Computed values

## BaAl$_2$SnO$_6$ [P4/mmm, #123]
DFT (r2SCAN) results
unit cell volume (Z = 1): 106.6 Å³

## SrZn2As2 [P-3m1]
PET-OMat-S (machine-learned potential) results
unit cell volume: 115.2 Å³
number of formula units Z: 1

## BaPt$_3$Ag$_2$ [P6/mmm, #191]
OFR2 results
unit cell volume (Z = 1): 118.5 Å³

## ordered Cs$_{0.5}$Rb$_{1.5}$Se [P$\bar{4}$m2, #115]
r2SCAN+D3(BJ) results
unit cell volume (6 atoms): 264.9 Å³
volume per atom: 44.15 Å³

## Hf$_5$Bi$_2$N$_3$ [R$\bar{3}$m, #166]
vdW-DF2 results
unit cell volume (hexagonal axes): 532.7 Å³
number of atoms in the cell: 30

## BaSr$_3$H$_4$P$_4$ [Imm2, #44]
rev-vdW-DF2 results
unit cell volume: 554.3 Å³
number of formula units Z: 2
volume per atom: 23.10 Å³

## TaPO$_5$ [C2/m, #12]
PET-OMat-S (machine-learned potential) results
unit cell volume (28 atoms): 376.5 Å³

## Ta$_2$Nb$_2$Pt [Cm, #8]
HSE12s results
unit cell volume (10 atoms): 172.7 Å³